C5H9NO6P2S (space group P-1); r²SCAN+rVV10; dNN(H–O) 1.00 Å; dNN(H–N) 1.05 Å; dNN(C–H) 1.08 Å; dNN(C–N) 1.33 Å; dNN(P–O) 1.49 Å; dNN(C–S) 1.70 Å
Ag2Cd2LaP4Sc (space group P3m1), 1/1 superlattice; DFT (r2SCAN); volume per atom 20.9 Å³ per atom
C13H16ClCuN3O3 (space group P-1); r²SCAN+rVV10; volume per atom 9.2 Å³ per atom
S2TaV5 (space group Immm); DFT (r2SCAN); unscreened plasma frequency 3.04 eV; r.m.s. Fermi speed 2.58 ×10⁵ m/s; ρλ 15.4 ×10⁻¹⁶ Ω m²; minimum plasma frequency 1.68 eV; maximum plasma frequency 4.05 eV; figure of merit ρλ along the optimal transport axis 8.98 ×10⁻¹⁶ Ω m²
Cm3Re2O10 (space group C2/m); DFT (r2SCAN); per-atom curium 6d orbital population (occupied states) 1.1; mean energy of filled Cm 6d states referenced to the top of the valence band -4.75 eV; per-atom curium 5f orbital population (occupied states) 7.1; mean energy of filled Cm 5f states referenced to the top of the valence band -2.19 eV; Re 5d PDOS per atom integrated over occupied states 4.2; occupied Re 5d band center relative to the valence band maximum -5.78 eV
CeLiPo2 (space group R-3m); r²SCAN+rVV10; volume per atom 32.9 Å³ per atom
CrO32Zr15(0 3 -2) surface (space group P1); DFT (r2SCAN) (remark: may be polar); E_surf 1.21 J m⁻²
Mo2Ta8W (space group C2/m); DFT (r2SCAN); average partial charge on tantalum by Bader partitioning 0.28 e; average partial charge on tungsten by Bader partitioning -0.98 e; average partial charge on molybdenum by Bader partitioning -0.62 e
As2CCs2 (space group I4/mmm); DFT (r2SCAN); formation energy -0.05 eV/atom
Ag5ClF4 (space group I4/m); DFT (r2SCAN); formation energy -1.05 eV/atom
AuCa2Ga2 (space group C2/m); DFT (r2SCAN); L* value 79; a* (CIELAB colour) 1; b* value 4; CIE 1976 a,b chroma 4
In0.25Al0.5625Ga0.1875N/GaN heterojunction on GaN(0001); HSE06 + SOC; calculated bandgap of In0.25Al0.5625Ga0.1875N 3.202 eV; calculated bandgap of GaN 3.223 eV